* Sr6Nb2O11 (P1), (2-10) surface: r2SCAN surface energy 1.02 J/m²
* DyPN2 (Pmmn): HSE06 (remark: 4f levels left out) theoretical band gap 1.72 eV